DFT results

NiAs-type ScTe in P63/mmc by SCAN → unit cell volume (Z = 2) 102.7 Å³
Mo₆CrNb in P4/mmm by DFT (r2SCAN) → unit-cell volume 123.6 Å³, number of formula units Z 1
In2AlGaO6 in R3 by DFT (PBEsol) → unit cell volume (hexagonal axes) 319.4 Å³, number of atoms in the cell 30
GaIn₂As₂Sb in P1 by DFT (r2SCAN) → unit cell volume (6 atoms) 171.3 Å³